Task: estimate the r²SCAN result for Ca2Au2Ga3 (C2/m).
Answer: C44 40.3 GPa, C55 22.5 GPa, C66 31.8 GPa, C15 0.8 GPa, C25 -6.7 GPa and C35 0.3 GPa

Task: estimate the r²SCAN result for Mg2Pd2Al3 (C2/m, monoclinic).
Answer: Fermi-level density of states 0.26 per eV per atom

Task: estimate the r²SCAN result for ScHf2Rh2 (Cmcm, orthorhombic).
Answer: imaginary part of the dielectric constant due to interband transitions at 3 eV 10 and imaginary part of the dielectric constant due to interband transitions at 5 eV 12

Q: What does r²SCAN give for potassium hexacyanoplatinate(IV) (P-31m, trigonal)?
A: The compression modulus is 16 GPa.